Simulation summary

[OFR2] V4Co3Os (Im-3m, No. 229) (remark: another spin order may be lower): total magnetization per formula unit = 6.48 Bohr magnetons
[DFT-r2SCAN] Ti4Si (Fmmm, No. 69): total magnetization per formula unit = 0.16 Bohr magnetons